DFT results

Compound, Space group, Method, Result
C4H9N, P21/c, r2SCAN+rVV10, unit-cell volume (Z = 4) 415.5 Å³
Zr3TiBi4, Pmmn, r2SCAN+rVV10, unit-cell volume 397.4 Å³; number of atoms in the cell 16; volume per atom 24.84 Å³